## SnGe7 in P-43m, interstitial N
r2SCAN results
excess volume of the cell with one added N atom over the pristine cell: 8.8 Å³
total magnetic moment of the cell with one extra N atom relative to the pristine cell: 0.89 Bohr magnetons